Tl2KCs3Br6 [C2/m, no. 12] was studied in r2SCAN+rVV10, where its volume of the conventional unit cell equals 981.6 Å³ and its number of atoms in the cell equals 24.
Within r2SCAN+rVV10, La2Sn2O7 [Fd-3m] is found to have a volume of the conventional unit cell (88 atoms) of 1225 Å³.
CsCl-type CoAl was studied in r2SCAN meta-GGA, where its volume of the conventional unit cell equals 22.45 Å³ and its number of atoms in the cell equals 2.
Within PET-OMat-S (machine-learned potential), Mn3Ge [Pm-3m, no. 221] is found to have a volume of the conventional unit cell (4 atoms) of 48.87 Å³.